Computed values

| formula | symmetry | system | functional | remark | result |
|---|---|---|---|---|---|
| Ba1 C1 F2 Mn1 O3 | P6₃/m | - | r2SCAN+U | - | nearest neighbours (C–O) 1.28 Å; nearest neighbours (Mn–F) 2.05 Å; nearest neighbours (Ba–F) 2.87 Å |
| C20H20Cl4CuN14 | P-1 | - | HSE06 | - | theoretical least direct gap 2.87 eV |
| C1 Mg2 N4 Ti1 | C2/m | - | r2SCAN+rVV10 | - | energy of formation -1.2 eV per atom |
| Am1 Cl8 K2 | C2/m | - | r2SCAN+rVV10 | - | energy of formation -1.7 eV per atom |
| YHfPt2 | P4/mmm | - | MACE-MPA-0 (machine-learned potential) | - | elastic constant C44 16.08 GPa; Poisson's ratio (Hill average) 0.392; longitudinal speed of sound in a polycrystal 3.408 km/s; transverse speed of sound in a polycrystal 1.436 km/s; elastic Debye temperature 177.6 K |
| Co1 Fe7 | Fm3̄m | - | r²SCAN | - | energy of formation 0.1 eV per atom |
| ilmenite-type CaSnO₃(101̄4)/orthorhombic BaTiO₃(010) | - | - | r2SCAN+rVV10 with HSE06 band edges | - | valence offset (film less substrate) -0.717 eV; conduction offset (film less substrate) 0.571 eV |
| alpha-Mg₃Sb₂ | - | - | r2SCAN with spin–orbit coupling | The undoped crystal's own electrons and holes change the coefficient by 10 μV/K or more up to 10¹⁸ per cm³ at 600 K and up to 10¹⁹ at 900 K, and the second set's often at heavier doping and lower temperature too. Those values, of which some even have their sign reversed, hang on the gap, and on giving electrons and holes the same relaxation time. r2SCAN usually makes a gap too narrow. HSE06 gives these bands a gap of 0.48 eV | undoped conductivity over relaxation time (a, 300 K) 0.00015 ×10¹⁸ per Ω m s; undoped conductivity over relaxation time (a, 600 K) 0.052 ×10¹⁸ per Ω m s; undoped conductivity over relaxation time (a, 900 K) 0.49 ×10¹⁸ per Ω m s; undoped conductivity over relaxation time (c, 300 K) 0.00041 ×10¹⁸ per Ω m s; undoped conductivity over relaxation time (c, 600 K) 0.11 ×10¹⁸ per Ω m s; undoped conductivity over relaxation time (c, 900 K) 0.88 ×10¹⁸ per Ω m s |
| Sc4PtZnAlGa | R3m | - | MACE-MPA-0 (machine-learned potential) | - | volume 19 Å³ per atom |
| C16H11NO2 | P-1 | - | r2SCAN+rVV10 | - | shear modulus 7.7 GPa; Young's modulus 20.3 GPa; Poisson ratio 0.32; density 1.48 g/cm³; hydrostatic bulk modulus 12.5 GPa; universal anisotropy index 19 |
| CoCl₂·4H₂O | P2₁/c | - | HSE06 | - | sizes of the largest moments within atomic spheres (Co) 2.63 μB |
| C₁₀H₅BrO₃ | P1̄ | - | r2SCAN+rVV10 | - | electron mass (at 14° from c) 2.7 m_e; electron mass (at 18° from the normal to the ac plane) 4.0 m_e; electron mass (at 15° from a) 17 m_e |
| Mg2 Ni1 Y1 | Cmcm | - | r²SCAN | - | width of hyperbolic range 0.00 eV; mean interband ε2 from 800 to 2500 nm 40 |
| Ge1 Nb1 Zr2 | P4/mmm | - | r²SCAN | - | states at the Fermi level per eV per atom of its element (Zr 4d) 0.84; states at the Fermi level per eV per atom of its element (Nb 4d) 1.07; states at the Fermi level per eV per atom of its element (Ge 4s) 0.017; states at the Fermi level per eV per atom of its element (Ge 4p) 0.31 |
| HfTi2O6 | Pbcn | (010) surface | r²SCAN | - | surface energy 1.2 J/m² |
| Be1 Cl6 K2 Mn1 | R32 | - | r2SCAN+U+rVV10 | - | effective density of valence states at 300 K 2.9e+20 per cm³; distance to the next valence band of its spin 0.00 eV; distance to the valence top of the other spin 0.88 eV |